MgRuSn4 (I4/mcm) was studied in r2SCAN+rVV10, where its rigidity modulus equals 59.1 GPa and its Young's modulus E equals 145 GPa.
AuSb2S2 (P21/m) was studied in r2SCAN+rVV10, where its rigidity modulus equals 8.9 GPa, its Young's modulus E equals 23.4 GPa, its ν equals 0.31 and its calculated density equals 6.43 g/cm^3.